Calculated properties

- tetragonal F2Fe2OSe2Sr2 [I4/mmm]: r2SCAN mean combined spin moment of each Fe atom and the polarization it induces 4 Bohr magnetons
- orthorhombic Eu2I2O [Ibam]: r2SCAN+U mean combined spin moment of each Eu atom and the polarization it induces 6.97 Bohr magnetons
- cubic CoIrSnTi [F-43m]: r2SCAN mean combined spin moment of each Co atom and the polarization it induces 2 Bohr magnetons
- monoclinic Mg2MnN2 [C2/m]: r2SCAN mean combined spin moment of each Mn atom and the polarization it induces 3.4 Bohr magnetons
- BiCrHfO6 [P42nm]: r2SCAN+U mean combined spin moment of each Cr atom and the polarization it induces 3 Bohr magnetons
- monoclinic AgO4W [P2/c]: r2SCAN mean combined spin moment of each Ag atom and the polarization it induces 0.90 Bohr magnetons
- NaCu2H3S2O10 [C2/m]: r2SCAN+U mean combined spin moment of each Cu atom and the polarization it induces 1 Bohr magnetons
- triclinic Br2S2V [P-1]: r2SCAN+rVV10 mean combined spin moment of each V atom and the polarization it induces 1 Bohr magnetons
- Ag2MnCr2S6 [C2/m]: r2SCAN mean combined spin moment of each Mn atom and the polarization it induces 3 Bohr magnetons, mean combined spin moment of each Cr atom and the polarization it induces 3 Bohr magnetons
- ZnMnTi2O6 [R3]: r2SCAN+U mean combined spin moment of each Mn atom and the polarization it induces 5 Bohr magnetons
- Y12Ni6Ge [Im-3]: r2SCAN mean combined spin moment of each Ni atom and the polarization it induces 0.26 Bohr magnetons
- orthorhombic Cu2NiS3 [Imm2]: r2SCAN mean combined spin moment of each Ni atom and the polarization it induces 1.33 Bohr magnetons
- orthorhombic InMgMoO4 [Imma]: r2SCAN mean combined spin moment of each Mo atom and the polarization it induces 2.76 Bohr magnetons
- LiRuCl2F4 [P-421m]: r2SCAN+rVV10 mean combined spin moment of each Ru atom and the polarization it induces 3 Bohr magnetons
- triclinic C12H9ClMnN8 [P-1]: r2SCAN mean combined spin moment of each Mn atom and the polarization it induces 4.96 Bohr magnetons
- trigonal GdRb2S4Sc [P-3m1]: r2SCAN+rVV10 mean combined spin moment of each Gd atom and the polarization it induces 7 Bohr magnetons
- orthorhombic Sc5Zn6Zr [Cmmm]: r2SCAN mean combined spin moment of each Zr atom and the polarization it induces 1.36 Bohr magnetons
- rhombohedral B2BiFeO6 [R-3]: r2SCAN+U mean combined spin moment of each Fe atom and the polarization it induces 5 Bohr magnetons
- Ac2MgNbO6 [P21/c]: r2SCAN mean combined spin moment of each Nb atom and the polarization it induces 1 Bohr magnetons
- T-La2CuO4 [I4/mmm]: r2SCAN mean combined spin moment of each Cu atom and the polarization it induces 0.63 Bohr magnetons
- monoclinic Cl8MnPb2Sn [P2/m]: r2SCAN+U+rVV10 mean combined spin moment of each Mn atom and the polarization it induces 5 Bohr magnetons
- tetragonal In5Mg4Ti [P4/mmm]: r2SCAN mean combined spin moment of each Ti atom and the polarization it induces 1.22 Bohr magnetons